First-principles data

Calculations on a neutral Hf vacancy in HfTi7N8 in Fm-3m (Hf-rich) with r2SCAN meta-GGA yield a unrelaxed formation energy of 3.77 eV and a change of net moment of 0.0 μB.
With r2SCAN meta-GGA, we obtain for a neutral rhodium-site vacancy in perovskite-type ErRh3B (Rh-rich) a unrelaxed formation energy of 1.94 eV.
Calculations on a neutral Nd vacancy in RbNdP4O12 in C2/c (Nd-rich) with r2SCAN meta-GGA yield a unrelaxed formation energy of 18.97 eV and a change of net moment without 4f moments of 1 μB.
Calculations on a neutral barium-site vacancy in β-K2SO4-type dibarium silicate (site 4c at 0.34 0.25 0.92, Ba-rich) with r2SCAN meta-GGA yield a unrelaxed formation energy of 10.36 eV and a change of net moment of 2 μB.
With r2SCAN meta-GGA, we obtain for a neutral uranium-site vacancy in tetragonal UCu4Al8 in I4/mmm, tetragonal (U-rich) a unrelaxed formation energy of 2.19 eV and a change of net moment of 3 μB.
With r2SCAN+rVV10, we obtain for a neutral iron-site vacancy in mackinawite (iron monosulfide) (Fe-rich) a unrelaxed formation energy of 0.90 eV.
Calculations on a neutral germanium-site vacancy in rhombohedral Sc2GeN in R-3m, rhombohedral (Ge-rich) with r2SCAN meta-GGA yield a unrelaxed formation energy of 1.96 eV.
With r2SCAN+rVV10, we obtain for a neutral indium-site vacancy in chalcopyrite In0.5Ga0.5Sb (In-rich) a unrelaxed formation energy of 3.20 eV.